Simulation summary

Zr3B4 (Immm)
functional: DFT-r2SCAN
average Bader charge of Zr: 1.41 e
average Bader charge of B: -1.06 e